Calculated properties

Al2SnB2O6F2 (space group #141), H interstitial defect, growth conditions giving the lowest defect formation energy / r²SCAN with HSE06 band edges / formation energy at the VBM for charge state +1: -0.69 eV / formation energy at the VBM for charge state 0: 2.49 eV / formation energy at the VBM for charge state -1: 5.24 eV